DFT results

[r2SCAN+U] MgUF5 in C2/c: main component Vzz of the EFG tensor at Mg = -1.37 ×10²¹ V/m², asymmetry parameter η of the Mg EFG tensor = 0.66, absolute value of eQV_zz/h at the magnesium nucleus = 6.61 MHz, highest Mg NQR frequency = 1.85 MHz